Simulation summary

| Compound | Symmetry | Functional | Result |
|---|---|---|---|
| orthorhombic NiZn5 | Amm2, no. 38 | DFT (r2SCAN) | unit cell volume 156.5 Å³; number of formula units Z 2 |
| orthorhombic Sm4O4Se3 | Amm2, no. 38 | DFT (r2SCAN) | unit cell volume 422.6 Å³; number of atoms in the cell 22 |
| B4 magnesium selenide | - | DFT (LDA) | unit cell volume (4 atoms) 103.7 Å³ |
| 2H-MoTe2 | P63/mmc | DFT (LDA) | unit cell volume 144.3 Å³; number of formula units Z 2 |
| orthorhombic MoRu5 | Cmmm, no. 65 | DFT-PBEsol | unit cell volume (12 atoms) 164.1 Å³ |
| rhombohedral CdHgZn2S4 | R3m, no. 160 | DFT (r2SCAN) | unit cell volume (hexagonal axes, 24 atoms) 539.7 Å³; volume per atom 22.49 Å³ |
| cubic Eu3Pd20As6 | Fm-3m, no. 225 | PBE+U | unit cell volume (Z = 4) 2033 Å³ |
| hexagonal gallium monoxide | P6_3/mmc, no. 194 | r2SCAN+rVV10 | unit cell volume (Z = 4) 101.3 Å³; volume per atom 12.66 Å³ |
| cubic LaInF6 | Fm-3m, no. 225 | r2SCAN+D4 | unit cell volume (32 atoms) 682.0 Å³ |
| monoclinic Li2YBiTe4 | P2/m, no. 10 | DFT (r2SCAN) | unit cell volume (Z = 1) 236.3 Å³; volume per atom 29.54 Å³ |
| β-Ga2O3 | C2/m | r2SCAN+rVV10 | unit cell volume 208.4 Å³; number of atoms in the cell 20 |
| triclinic TlRh3O6 | P-1, no. 2 | DFT (r2SCAN) | unit cell volume 530.8 Å³; number of atoms in the cell 40; volume per atom 13.27 Å³ |